DFT results

| formula | space group | method | remark | result |
|---|---|---|---|---|
| BaSeF | C2/m, #12 | r²SCAN+rVV10 | - | gap slope with pressure 2.7 meV/GPa; calculated gap slope with log volume -0.12 eV; calculated least direct gap slope with log volume -0.01 eV; hydrostatic bulk modulus 46.3 GPa |
| Pt3Ru on amorphous ZrO2 | - | r²SCAN | a learned potential made the glass; this method failed a lab check: effective work function on HfO₂ | effective work function 4.908 eV |